Computed values

- orthorhombic CuGeO3 (Pmma): r2SCAN conventional cell volume 121.5 Å³, number of formula units Z 2, volume per atom 12.15 Å³
- Ca2MnP2 (Ibam): PBE conventional cell volume (Z = 4) 435.4 Å³, volume per atom 21.77 Å³
- CrCd3Te4 (P-43m): r2SCAN conventional cell volume (8 atoms) 274.8 Å³
- cubic perovskite MgSnO3: PET-OMAD-S (machine-learned potential) conventional cell volume 63.28 Å³, number of formula units Z 1
- antifluorite Mg2Sn (Fm-3m): LDA conventional cell volume (12 atoms) 295.9 Å³, volume per atom 24.66 Å³
- Sc4Ir2Pt (R-3m): r2SCAN conventional cell volume (hexagonal axes) 394.8 Å³, number of atoms in the cell 21
- Zr2S (Cmcm): PET-OMAD-S (machine-learned potential) conventional cell volume (Z = 4) 236.3 Å³
- ScNiSi (Imm2): r2SCAN conventional cell volume 178.0 Å³, number of formula units Z 4
- Mg3CdF8 (C2/m): SevenNet-l3i5 (machine-learned potential) conventional cell volume 298.0 Å³, number of formula units Z 2
- MgZn (Fd-3m): r2SCAN conventional cell volume (16 atoms) 274.7 Å³, volume per atom 17.17 Å³
- Mg3Hg4S2Se5 (R3m): PET-OMAD-S (machine-learned potential) conventional cell volume (hexagonal axes) 1118 Å³, number of atoms in the cell 42, volume per atom 26.63 Å³
- Y2ScAg (P4/mmm): SevenNet-0 (machine-learned potential) conventional cell volume (4 atoms) 108.6 Å³
- Fe5AsN4 (Pmm2): r²SCAN+rVV10 conventional cell volume 463.2 Å³, number of formula units Z 4, volume per atom 11.58 Å³
- LiCaZn4Ga2Al2 (C222): WC conventional cell volume 362.3 Å³, number of atoms in the cell 20, volume per atom 18.12 Å³
- LaIr2B2N (I4/mmm): HSE03 conventional cell volume 151.9 Å³, number of atoms in the cell 12
- InGa3PSb2As (Pmm2): SevenNet-l3i5 (machine-learned potential) conventional cell volume 217.9 Å³, number of formula units Z 1